- In2NbTi2 in No. 12: DFT-r2SCAN hull distance 83 meV per atom, cohesion energy 4.26 eV/atom, density of states at the Fermi energy 0.73 per eV per atom, unrenormalized Sommerfeld coefficient γ0 8.65 mJ/(mol K²), calculated density 7.29 g/cm³